Simulation summary

crystal & symmetry & system & functional & remark & result \\
\hline
Ba3NdRu2O9 & P63/mmc & neutral Nd vacancy, Nd-rich & r2SCAN & - & defect formation energy (no ionic relaxation) 10.48 eV; change in the non-4f part of the net moment 3 Bohr magnetons \\
monoclinic Ba$_{5}$ScTi$_{4}$O$_{15}$ & Cm, monoclinic & neutral point defect $\mathrm{Vac_{O}}$, 2a site (0.5, 0, 0.98), O-rich conditions & r2SCAN & - & defect formation energy (no ionic relaxation) 2.81 eV; change in net magnetic moment -1.2 Bohr magnetons \\
β-GeTe & - & neutral point defect $\mathrm{Vac_{Te}}$, in the tellurium-rich limit & r²SCAN+rVV10 & Another defect let the crystal relax to a form that is 11 meV per atom lower, so the crystal is unstable at 0 K, and these numbers are for the undistorted form & defect formation energy (no ionic relaxation) 2.59 eV; change in net magnetic moment 0.0 Bohr magnetons \\
trigonal Pt$_{2}$In$_{3}$ & P$\bar{3}$m1, trigonal & neutral point defect $\mathrm{Vac_{Pt}}$, in the platinum-rich limit & r2SCAN & - & defect formation energy (no ionic relaxation) 1.67 eV; change in net magnetic moment 0.0 Bohr magnetons \\
YMg4Cu & Cmmm & neutral Mg vacancy, site 2a at 0 0 0, Mg-rich & r2SCAN & - & defect formation energy (no ionic relaxation) 1.12 eV; change in net magnetic moment 0.0 Bohr magnetons \\
cubic ZnBe$_{3}$Se$_{4}$ & P$\bar{4}$3m, cubic & neutral point defect $\mathrm{Vac_{Be}}$, in the beryllium-rich limit & r2SCAN & - & defect formation energy (no ionic relaxation) 3.94 eV \\
orthorhombic GeSe$_{2}$ & Fdd2, orthorhombic & neutral point defect $\mathrm{Vac_{Se}}$, 16b site (0.09, 0.23, 0.09), under Se-rich conditions & r²SCAN+rVV10 & - & defect formation energy (no ionic relaxation) 2.08 eV; change in net magnetic moment 0.0 Bohr magnetons \\
cubic BaSnO$_{3}$ & Pm$\bar{3}$m, cubic & neutral point defect $\mathrm{Vac_{O}}$, in the oxygen-rich limit & r2SCAN & - & defect formation energy (no ionic relaxation) 4.45 eV; change in net magnetic moment 0.0 Bohr magnetons \\
orthorhombic PdSn & Pnma, orthorhombic & neutral point defect $\mathrm{Vac_{Pd}}$, in the palladium-rich limit & r2SCAN & - & defect formation energy (no ionic relaxation) 1.63 eV; change in net magnetic moment 0.0 Bohr magnetons \\
tetragonal MgGa$_{2}$SiN$_{4}$ & I$\bar{4}$2m, tetragonal & neutral point defect $\mathrm{Vac_{Mg}}$, in the magnesium-rich limit & r2SCAN & - & defect formation energy (no ionic relaxation) 7.05 eV; change in net magnetic moment 2 Bohr magnetons \\
tetragonal PrTiGe & P4/nmm, tetragonal & neutral point defect $\mathrm{Vac_{Pr}}$, in the praseodymium-rich limit & r2SCAN & Another defect let the crystal relax to a form that is 10 meV per atom lower, so the crystal may be unstable, though in a metal so small a gain may come from the sampling of k-points & defect formation energy (no ionic relaxation) 3.17 eV \\
cubic PdAsS & P2$_{1}$3, cubic & neutral point defect $\mathrm{Vac_{As}}$, in the arsenic-rich limit & r2SCAN & - & defect formation energy (no ionic relaxation) 1.88 eV; change in net magnetic moment 0.0 Bohr magnetons \\
rhombohedral BaTiO$_{3}$ & - & neutral point defect $\mathrm{Vac_{Ba}}$, in the barium-rich limit & r2SCAN & - & defect formation energy (no ionic relaxation) 10.64 eV; change in net magnetic moment 0.0 Bohr magnetons \\
orthorhombic BaTi$_{4}$O$_{9}$ & Pmmn, orthorhombic & neutral point defect $\mathrm{Vac_{Ti}}$, Wyckoff 4e, x = 0.25, y = 0.54, z = 0.69, titanium-rich growth conditions & r2SCAN & - & defect formation energy (no ionic relaxation) 16.88 eV; change in net magnetic moment 2 Bohr magnetons \\
TiSn4O10 & P-1 & neutral O vacancy, site 2i at 0.29 0.42 0.14, O-rich & r2SCAN & - & defect formation energy (no ionic relaxation) 4.99 eV; change in net magnetic moment 0.0 Bohr magnetons \\
orthorhombic SrSc$_{2}$O$_{4}$ & Pnma, orthorhombic & neutral point defect $\mathrm{Vac_{Sr}}$, in the strontium-rich limit & r2SCAN & - & defect formation energy (no ionic relaxation) 9.98 eV; change in net magnetic moment 0.0 Bohr magnetons \\
orthorhombic CaCuO$_{2}$ & Cmmm, orthorhombic & neutral point defect $\mathrm{Vac_{O}}$, Wyckoff position 4h (0.25, 0, 0.5), in the O-rich limit & r2SCAN & Another defect let the crystal relax to a form that is 9 meV per atom lower, so the crystal is unstable at 0 K, and these numbers are for the undistorted form & defect formation energy (no ionic relaxation) 3.47 eV; change in net magnetic moment 2 Bohr magnetons \\
orthorhombic Y$_{5}$Rh$_{2}$In$_{4}$ & Pbam, orthorhombic & neutral point defect $\mathrm{Vac_{Rh}}$, in the rhodium-rich limit & r2SCAN & - & defect formation energy (no ionic relaxation) 1.76 eV; change in net magnetic moment 0.0 Bohr magnetons \\
rock-salt NbC & - & neutral point defect $\mathrm{Vac_{Nb}}$, in the niobium-rich limit & r2SCAN & - & defect formation energy (no ionic relaxation) 4.89 eV; change in net magnetic moment 0.0 Bohr magnetons \\
A15 Nb$_{3}$Ge & Pm$\bar{3}$n, cubic & neutral point defect $\mathrm{Vac_{Ge}}$, in the germanium-rich limit & r2SCAN & ends as Nb on Ge's site beside a vacancy of Nb & defect formation energy (no ionic relaxation) 4.51 eV \\
Ge5As2Te8 & P-3m1 & neutral Te vacancy, site 2d at 1/3 2/3 0.32, Te-rich & r²SCAN+rVV10 & Another defect let the crystal relax to a form that is 7 meV per atom lower, so the crystal is unstable at 0 K, and these numbers are for the undistorted form & defect formation energy (no ionic relaxation) 2.41 eV; change in net magnetic moment 0.0 Bohr magnetons \\
CrB-type ScSi & - & neutral point defect $\mathrm{Vac_{Si}}$, in the silicon-rich limit & r2SCAN & - & defect formation energy (no ionic relaxation) 2.69 eV \\
monoclinic LuBiO$_{4}$ & C2/c, monoclinic & neutral point defect $\mathrm{Vac_{Bi}}$, in the bismuth-rich limit & r2SCAN & - & defect formation energy (no ionic relaxation) 10.86 eV; change in net magnetic moment 1 Bohr magnetons \\
Y6C3Te2 & C2/m & neutral C vacancy, site 4g at 0 0.33 0, C-rich & r2SCAN & - & defect formation energy (no ionic relaxation) 2.42 eV; change in net magnetic moment 0.4 Bohr magnetons \\